Computed values

When TiTa2Nb3 (P4/mmm) is calculated with DFT-r2SCAN, the lowest optical phonon at the zone centre (negative if imaginary) is 52.43 cm⁻¹.